{"formula": "Mg2ZrN2", "sg": "P-3m1", "case": "-1% uniaxial strain along [0001]", "xc": "PBEsol", "cell volume per atom [Å³/atom]": 13.4}